Sc2I2Br (space group C2/m, #12) by r²SCAN+rVV10 -> formation energy -1.33 eV per atom
CuAl on InGaP2(001) by DFT-r2SCAN -> interface energy 0.69 J/m²
ScMg2Ag6 (space group C2/c, #15) by DFT-r2SCAN -> resistivity times mean free path along worst axis 19.7 ×10⁻¹⁶ Ω m²
AgHg2GaS4 (space group I-42m), N on S's site by r²SCAN with HSE06 band edges -> zero phonon line (electron capture at charge 0) 0.69 eV, relaxation energy (electron capture at charge 0) 0.19 eV, emission peak if radiative (electron capture at charge 0) 0.50 eV, emission width at 300 K (electron capture at charge 0) 0.23 eV
Pmn21 WTe2(001) on Pnnm FeP2(010), fit 2 by r²SCAN+rVV10 -> shortest distance across 3.30 Å, interface dipole -0.597 eV
Na2ZnSiO4 (space group Pc, #7) by DFT-r2SCAN -> energy above hull 0.0 meV/atom, cohesive energy 4.80 eV/atom, density 3.39 g/cm³ [observed: density = 3.4 g/cm³ (single crystal)]
cubic InAs(110)/monoclinic HfS3(001) by r²SCAN+rVV10 with HSE06 band edges -> valence offset (film less substrate) 0.64 eV, conduction offset (film less substrate) -1.01 eV
HfRh2Co (space group P4/mmm, #123) by DFT (LDA) (remark: doubtful: it relaxed to a cell whose proportions differ from the given one's by over 8%) -> density of states within about 0.2 eV of the Fermi level 1.141 states/eV per atom, mean Fermi velocity 3.296 10⁵ m/s, largest spin moment on one atom 0.000 μB
ThCoC2 (space group Amm2, #38) by DFT-r2SCAN -> interband ε2 (3 eV) 13, interband ε2 (5 eV) 8.1
ReNCl4 (space group I4) by HSE06 + SOC -> undoped conductivity over relaxation time (900 K) 0.00011 ×10¹⁸ per Ω m s
PbMg2H6 (space group P4/mmm, #123) by LAK -> volume 12.9 Å³ per atom
Zr3Zn3C (space group Fd-3m, #227) by DFT-r2SCAN -> interband ε2 (3 eV) 12, interband ε2 (5 eV) 10
NiAuS2 (space group R-3m, #166) by DFT-r2SCAN -> permittivity at 633 nm (ε1) 8.1, permittivity at 633 nm (ε2) 9.3
W3Ni2 (space group C2/m, #12) by SevenNet-l3i5 (machine-learned potential) -> shear modulus (Hill average) 50.97 GPa, Young's modulus (Hill average) 142.3 GPa, Poisson's ratio (Hill average) 0.396, longitudinal speed of sound in a polycrystal 4.328 km/s, transverse speed of sound in a polycrystal 1.794 km/s, elastic Debye temperature 250.6 K
Cs3Ca2PaSe6 (space group C2/m, #12) by r²SCAN+rVV10 -> hole mass (at 2° from [101]) 1.9 m_e, hole mass (along b) 3.1 m_e, hole mass (at 7° from [10−1]) 3.2 m_e
Zr(O2)(SO4) (space group Pnma, #62) by DFT-r2SCAN -> energy above hull 91 meV/atom, cohesive energy 5.23 eV/atom, density 3.28 g/cm³
GaSe (space group C2/m), As on Se's site, site 4i at 0.34 0 0.32, in the growth that favours it most by r²SCAN+rVV10 with HSE06 band edges -> formation energy with Fermi level at valence band top (charge 0) 1.35 eV, formation energy with Fermi level at valence band top (charge -1) 1.59 eV
Sn4O5 (space group C2/m, #12) by DFT-HSE06 (remark: doubtful: it includes the strain energy of another functional's geometry) -> formation energy -1.04 eV per atom
Ba2CaCuGa2F14 (space group C2/c), at 300 K by DFT-r2SCAN -> lattice thermal conductivity 1.2 W/(m K), isotopically pure lattice thermal conductivity 1.2 W/(m K), lattice thermal conductivity in 100 nm grains 1.1 W/(m K), lattice thermal diffusivity 0.47 mm²/s, isochoric heat capacity 2.64 MJ/(m³ K), heat capacity weighted anharmonic linewidth percent of frequency 4.2
beta-SO3 (space group P21/c) by DD-r²SCANH -> computed band gap 10.55 eV
CsGaS2-mC16 (space group C2/c), (130) surface by r²SCAN+rVV10 -> surface energy 0.27 J/m²
Cu2InBS4 (space group I-4, #82) by DFT-r2SCAN -> band edge's slope at 300 K (valence edge at a fixed lattice) 0.11 meV/K, band edge's zero point shift (valence edge at a fixed lattice) 39 meV, band edge's shift at 300 K (valence edge at a fixed lattice) 58 meV
Ag3AsS4 (space group Pmn2_1, #31) by HSE06 + SOC -> undoped Seebeck coefficient with scattering by density of states (900 K) -857 μV/K
ScPt2Si2 (space group C2/m, #12) by DFT-r2SCAN -> unscreened plasma energy of free electrons 4.70 eV, least unscreened plasma energy over polarisations 4.09 eV, lowest plasmon 15.49 eV, sunlight absorbed by an opaque piece 45 %, daylight through a 10 nm film 30 %, width of hyperbolic range 0.00 eV